Calculated properties

Calculations on GaNi₂Zr₂Sb (I4̄2d) with r2SCAN with spin–orbit coupling (remark: The undoped crystal's own electrons and holes change the coefficient by 10 μV/K or more up to 10¹⁸ per cm³ at 600 K and up to 10²⁰ at 900 K, and the second set's often at heavier doping and lower temperature too. Those values, of which some even have their sign reversed, hang on the gap, and on giving electrons and holes the same relaxation time. HSE06 gives these bands a gap of 0.71 eV) yield a n_i at 600 K of 3.9e+17 cm⁻³ and a n_i at 900 K of 7.8e+18 cm⁻³. With r2SCAN with spin–orbit coupling, we obtain for AgBi2CuO2Se2 (P-4m2) (remark: The undoped crystal's own electrons and holes change the coefficient by 10 μV/K or more up to 10¹⁹ per cm³ at 600 K and up to 10²⁰ at 900 K, and the second set's often at heavier doping and lower temperature too. Those values, of which some even have their sign reversed, hang on the gap, and on giving electrons and holes the same relaxation time. r2SCAN usually makes a gap too narrow. HSE06 gives these bands a gap of 0.83 eV) a n_i at room temperature of 7.4e+15 cm⁻³, a n_i at 600 K of 1.4e+18 cm⁻³ and a n_i at 900 K of 1.1e+19 cm⁻³. With HSE06 with spin–orbit coupling, we obtain for Sr2SnSbP (P21/m) a n_i at 600 K of 1.7e+16 cm⁻³ and a n_i at 900 K of 4.6e+17 cm⁻³. Calculations on bismuth selenide (P2₁/m) with r2SCAN with spin–orbit coupling (remark: The undoped crystal's own electrons and holes change the coefficient by 10 μV/K or more up to 10¹⁹ per cm³ at 600 K and up to 10²⁰ at 900 K, and the second set's often at heavier doping and lower temperature too. Those values, of which some even have their sign reversed, hang on the gap, and on giving electrons and holes the same relaxation time. r2SCAN usually makes a gap too narrow. HSE06 gives these bands a gap of 0.62 eV) yield a n_i at room temperature of 1.9e+15 cm⁻³, a n_i at 600 K of 7e+17 cm⁻³ and a n_i at 900 K of 7.6e+18 cm⁻³. Calculations on NbCu₂AgSe₄ (P4̄2m) with HSE06 with spin–orbit coupling yield a n_i at 900 K of 5.4e+14 cm⁻³. Calculations on InAlSe2 (C2/c) with r2SCAN with spin–orbit coupling (remark: The undoped crystal's own electrons and holes change the coefficient by 10 μV/K or more up to 10¹⁸ per cm³ at 600 K and up to 10¹⁹ at 900 K, and the second set's often at heavier doping and lower temperature too. Those values, of which some even have their sign reversed, hang on the gap, and on giving electrons and holes the same relaxation time. r2SCAN usually makes a gap too narrow. HSE06 gives these bands a gap of 0.56 eV) yield a n_i at room temperature of 6.5e+15 cm⁻³, a n_i at 600 K of 6.7e+17 cm⁻³ and a n_i at 900 K of 4.3e+18 cm⁻³. With HSE06 with spin–orbit coupling, we obtain for ZrS2 (R-3m) a n_i at 900 K of 1.1e+16 cm⁻³. Calculations on NbSiAs (P4/nmm) with r2SCAN with spin–orbit coupling (remark: The undoped crystal's own electrons and holes change the coefficient by 10 μV/K or more up to 10²¹ per cm³ at 300 K, up to 10²¹ at 600 K and up to 10²¹ at 900 K, and the second set's often at heavier doping and lower temperature too. Those values, of which some even have their sign reversed, hang on the overlap, and on giving electrons and holes the same relaxation time. r2SCAN can close a real gap. HSE06 gives these bands no gap) yield a n_i at room temperature of 4.1e+20 cm⁻³, a n_i at 600 K of 5.7e+20 cm⁻³ and a n_i at 900 K of 7.7e+20 cm⁻³. Calculations on bismuth oxysulfide (Pnnm) with r2SCAN with spin–orbit coupling (remark: The undoped crystal's own electrons and holes change the coefficient by 10 μV/K or more up to 10¹⁸ per cm³ at 900 K, and the second set's often at heavier doping and lower temperature too. Those values hang on the gap, and on giving electrons and holes the same relaxation time. r2SCAN usually makes a gap too narrow. HSE06 gives these bands a gap of 1.25 eV) yield a n_i at 600 K of 8.1e+15 cm⁻³ and a n_i at 900 K of 3.3e+17 cm⁻³. With r2SCAN with spin–orbit coupling, we obtain for YbPo (Fm3̄m) (remark: The undoped crystal's own electrons and holes change the coefficient by 10 μV/K or more up to 10²¹ per cm³ at 300 K, up to 10²¹ at 600 K and up to 10²¹ at 900 K, and the second set's often at heavier doping and lower temperature too. Those values, of which some even have their sign reversed, hang on the overlap, and on giving electrons and holes the same relaxation time. r2SCAN can close a real gap. HSE06 gives these bands a gap of 0.45 eV; The holes are so heavy that they may hop rather than move in bands, which the calculation assumes) a n_i at room temperature of 5.4e+20 cm⁻³, a n_i at 600 K of 1e+21 cm⁻³ and a n_i at 900 K of 1.6e+21 cm⁻³. With r2SCAN with spin–orbit coupling, we obtain for In₃Sc₂YSe₆ (C2/m) (remark: The undoped crystal's own electrons and holes change the coefficient by 10 μV/K or more up to 10¹⁸ per cm³ at 600 K and up to 10¹⁹ at 900 K, and the second set's often at heavier doping and lower temperature too. Those values hang on the gap, and on giving electrons and holes the same relaxation time. r2SCAN usually makes a gap too narrow) a n_i at room temperature of 3.1e+15 cm⁻³, a n_i at 600 K of 8e+17 cm⁻³ and a n_i at 900 K of 6.6e+18 cm⁻³. With HSE06 with spin–orbit coupling, we obtain for Bi₂PdFeZr₂ (I4̄2d) a n_i at 600 K of 1.5e+16 cm⁻³ and a n_i at 900 K of 7.8e+17 cm⁻³.